| formula | space group | functional | conventional cell volume (3 atoms) [Å³] |
|---|---|---|---|
| BaF2 | P-3m1, no. 164 | r²SCAN+rVV10 | 58.17 |